DFT results

- Zr6Al2InN3 [Cmcm]: PET-OMat-S (machine-learned potential) S-wave velocity of the polycrystalline material 3.499 km/s, θD from the mean sound velocity 450.5 K
- Mg2Ge [P4/nmm, no. 129]: r2SCAN S-wave velocity of the polycrystalline material 3.177 km/s, θD from the mean sound velocity 385.4 K [measured: Mg2Ge (Fm-3m): Debye temperature 488 K]
- LaYV2O8 [I-4m2, no. 119]: PBEsol S-wave velocity of the polycrystalline material 3.031 km/s, θD from the mean sound velocity 420.6 K
- TaNbWMo [I4/mmm]: MACE-MPA-0 (machine-learned potential) S-wave velocity of the polycrystalline material 2.470 km/s, θD from the mean sound velocity 322.1 K
- AgCuGa2Te3Se [P1, no. 1]: PBEsol S-wave velocity of the polycrystalline material 1.933 km/s, θD from the mean sound velocity 215.3 K
- Fe3PdPtNi2 [P-1, no. 2]: EAM (force field) S-wave velocity of the polycrystalline material 1.982 km/s, θD from the mean sound velocity 290.0 K
- Mg6Ti2NbPb3 [C2/m, no. 12]: SevenNet-0 (machine-learned potential) S-wave velocity of the polycrystalline material 1.626 km/s, θD from the mean sound velocity 196.7 K
- Au4Cu2Li2Zn [C2/m, no. 12]: PET-OMAD-S (machine-learned potential) S-wave velocity of the polycrystalline material 1.642 km/s, θD from the mean sound velocity 226.0 K
- CuAgZnSiSTe3 [P1, no. 1]: HISS S-wave velocity of the polycrystalline material 2.099 km/s, θD from the mean sound velocity 236.8 K
- AlInS2Se [Cc, no. 9]: PBEsol S-wave velocity of the polycrystalline material 1.974 km/s, θD from the mean sound velocity 217.4 K
- Cu3AsSeS3 [Ama2, no. 40]: MACE-MPA-0 (machine-learned potential) S-wave velocity of the polycrystalline material 2.129 km/s, θD from the mean sound velocity 264.7 K
- CuAgHgSnSe4 [I-4, no. 82]: PET-MAD-S 1.6 (machine-learned potential) S-wave velocity of the polycrystalline material 1.597 km/s, θD from the mean sound velocity 179.7 K